Task: estimate the r²SCAN result for SrZn2O3 in Immm.
Answer: minimum coincidence cell area A_min on GaN(0001) for misfit up to 2% 70 Å² and epitaxial strain on GaN(0001) (best simple match) 4.2 %